Simulation summary

B4Ni (#166) by DFT-LDA => unit cell volume (hexagonal axes, 15 atoms) 105.9 Å³
AsGa5P2Sb2 (#44) by DFT (PBEsol) => unit cell volume 476.1 Å³, number of atoms in the cell 20
HgMg3S3Te (#25) by DFT-LDA => unit cell volume 199.7 Å³, number of formula units Z 1
CsCu4S3 (P4/mmm) by DFT (PBEsol) => unit cell volume 144.7 Å³, number of atoms in the cell 8
Cu2GeHgSeTe3 (#8) by r2SCAN+rVV10 => unit cell volume 428.6 Å³, number of atoms in the cell 16, volume per atom 26.79 Å³
B2Ca3Ni7 (#166) by DFT (PBE) => unit cell volume (hexagonal axes) 484.6 Å³, number of atoms in the cell 36, volume per atom 13.46 Å³
Ag2Pt3 (#164) by MS0 => unit cell volume 76.89 Å³, number of atoms in the cell 5, volume per atom 15.38 Å³
CuSi (#71) by HSEsol => unit cell volume 109.6 Å³, number of formula units Z 4, volume per atom 13.70 Å³
I5LaO16V (#14) by r2SCAN0 => unit cell volume 1408 Å³, number of atoms in the cell 92
1T-ZrS2 (P-3m1) by optB86b-vdW => unit cell volume (Z = 1) 67.35 Å³
MnNiAl4 (I4/mmm) by SevenNet-0 (machine-learned potential) => unit cell volume 184.7 Å³, number of atoms in the cell 12, volume per atom 15.39 Å³
GaO (Imm2) by DFT (PBEsol) => unit cell volume 122.7 Å³, number of atoms in the cell 8, volume per atom 15.33 Å³
zinc-blende BP by DFT-LDA => unit cell volume (Z = 4) 90.54 Å³
Mg4PbSe3Te2 (#8) by DFT (PBEsol) => unit cell volume 611.3 Å³, number of atoms in the cell 20, volume per atom 30.56 Å³
TiAg (Pm-3m) by r2SCAN-L => unit cell volume 35.41 Å³, number of formula units Z 1
GaIn5Li6Ni3O15 (#15) by r2SCAN meta-GGA => unit cell volume 1211 Å³, number of atoms in the cell 120